First-principles data

1. InGa5P3Sb3 (space group Pm, no. 6): PW91 cell volume V 313.5 Å³, number of atoms in the cell 12, volume per atom 26.13 Å³
2. Sr4Co4O9 (space group P2/m, no. 10): r²SCAN+U unit cell volume (17 atoms) 243.9 Å³, volume per atom 14.35 Å³
3. MoWO5 (space group Amm2, no. 38): SevenNet-0 (machine-learned potential) unit-cell volume (14 atoms) 198.9 Å³, volume per atom 14.21 Å³
4. TlAuF2 (space group I4/mcm): r2SCAN meta-GGA cell volume V (16 atoms) 309.1 Å³, volume per atom 19.32 Å³
5. IrRhPt10 (space group C2/m, no. 12): DFT-LDA unit cell volume 349.7 Å³, number of formula units Z 2
6. Nb5W2 (space group I4/mmm): PET-OMat-S (machine-learned potential) cell volume V (Z = 2) 246.4 Å³
7. In3AlN2As2 (space group C2, no. 5): DFT-LDA unit cell volume 303.1 Å³, number of atoms in the cell 16, volume per atom 18.95 Å³
8. Ca6MgCu5PbP5 (space group P-62m, no. 189): r²SCANh volume of the unit cell 359.8 Å³, number of formula units Z 1
9. KDyTe2 (space group R-3m, no. 166): optB86b-vdW cell volume (hexagonal axes, 12 atoms) 417.7 Å³
10. Al8C2S7O (space group Cm, no. 8): r2SCAN meta-GGA volume of the unit cell (36 atoms) 668.4 Å³, volume per atom 18.57 Å³
11. K2HgTiSe4 (space group I-42m, no. 121): TPSS cell volume (16 atoms) 450.6 Å³
12. LiAg2Al (space group Fm-3m, no. 225): DFT-LDA volume of the unit cell (Z = 4) 234.3 Å³
13. SrCaAu2Pb2 (space group P-3m1, no. 164): GGA-PBEsol cell volume 155.3 Å³, number of formula units Z 1
14. Cu3GaO3 (space group R-3m): r2SCAN meta-GGA unit cell volume (hexagonal axes) 1930 Å³, number of atoms in the cell 168
15. Ta2Co2AlP (space group I-42d): SevenNet-0 (machine-learned potential) cell volume 364.9 Å³, number of formula units Z 4, volume per atom 15.21 Å³
16. ScInO3 (space group C2/m, no. 12): vdW-DF-cx unit-cell volume (20 atoms) 256.0 Å³
17. K2MgZnF6 (space group Fm-3m): GGA-PBE unit-cell volume 546.9 Å³, number of formula units Z 4
18. orthorhombic ZnSiN2 (space group Pna21): PET-OMat-S (machine-learned potential) unit cell volume (16 atoms) 169.2 Å³, volume per atom 10.57 Å³
19. SrGeN (space group P4/nmm, no. 129): r2SCAN meta-GGA cell volume 111.6 Å³, number of atoms in the cell 6
20. InGa5N6 (space group C2, no. 5): PET-OMat-S+D3(BJ) (machine-learned potential) unit-cell volume (Z = 2) 291.6 Å³
21. L11 NiCu: GGA-PBEsol volume of the conventional unit cell (hexagonal axes) 64.63 Å³, number of atoms in the cell 6, volume per atom 10.77 Å³
22. Ti3NbSi2 (space group Cmcm): GGA-PBEsol unit-cell volume (Z = 4) 367.0 Å³
23. Rh2Ir (space group I41/amd): r2SCAN meta-GGA cell volume (Z = 8) 332.9 Å³
24. SrRh (space group Pm-3m): r2SCAN meta-GGA conventional cell volume (Z = 1) 45.92 Å³